Computed values

1. Ag<sub>2</sub>CdSiTe<sub>3</sub>S (Cm): r2SCAN+rVV10 E<sub>f</sub> -0.26 eV per atom
2. Pb<sub>3</sub>Zn<sub>3</sub>Se<sub>5</sub>Te (P3m1): DFT-r2SCAN E<sub>f</sub> -0.56 eV per atom